{"formula": "Cd4ZnSTeSe3", "sg": "C2", "xc": "PBEsol", "unit cell volume [Å³]": 1095, "number of formula units Z": 4}
{"formula": "KB4O6Br", "sg": "P3", "xc": "r2SCAN", "volume of the unit cell (12 atoms) [Å³]": 231.7, "volume per atom [Å³]": 19.31}
{"formula": "DyNi9Si2", "sg": "I4_1/amd", "xc": "PBE", "unit cell volume [Å³]": 584.6, "number of formula units Z": 4}
{"formula": "SnSTe", "sg": "P3m1", "xc": "rev-vdW-DF2", "cell volume V (Z = 2) [Å³]": 161.8}
{"formula": "Ge3SSe5", "sg": "P31m", "xc": "PET-MAD-S 1.6+D3(BJ) (machine-learned potential)", "cell volume [Å³]": 199.6, "number of formula units Z": 1, "volume per atom [Å³]": 22.18}
{"formula": "Ti2NbCu3", "sg": "P-6m2", "xc": "PBEsol", "cell volume [Å³]": 84.94, "number of atoms in the cell": 6}
{"formula": "Tl11CuPa4F32", "sg": "Cm", "xc": "PBE0", "conventional cell volume [Å³]": 1911, "number of formula units Z": 2}
{"formula": "Ni3AuSn6", "sg": "C2/m", "xc": "PET-OMat-S (machine-learned potential)", "unit cell volume (20 atoms) [Å³]": 409.5}